DFT-r2SCAN run on Ti8V2Fe [C2/m] finished: elastic shear modulus = 44.9 GPa, Young's modulus (Y) = 118 GPa, Poisson's ratio ν = 0.31, theoretical density = 4.99 g cm⁻³, K = 106 GPa, universal anisotropy index A^U = 0.42
r2SCAN+rVV10 run on Cs3AuCl2 [Immm, #71] finished: elastic shear modulus = 5.7 GPa, Young's modulus (Y) = 15.2 GPa, Poisson's ratio ν = 0.32, theoretical density = 4.32 g cm⁻³, K = 14.5 GPa, universal anisotropy index A^U = 6.6